Simulation summary

Task: estimate the TM result for sulvanite-type copper vanadium telluride (P-43m).
Answer: unit cell volume 194.2 Å³ and number of atoms in the cell 8

Q: What does r2SCAN give for Hg2P2Se6 (C2/c)?
A: The cell volume (Z = 4) is 1123 Å³.